Simulation summary

AlAs2MnO8 (space group C2, monoclinic) | HSE | formation enthalpy: -1.8 eV/atom
In2Ta2NbSe6 (space group R32) | r²SCAN | EFG tensor eigenvalue V_zz for In: -3.31 ×10²¹ V/m² | η_Q(In): 0.00 | magnitude of e²qQ/h at the In site: 61.7 MHz | highest nuclear quadrupole resonance frequency of indium: 10.3 MHz | EFG tensor eigenvalue V_zz for Ta: -8.48 ×10²¹ V/m² | η_Q(Ta): 0.00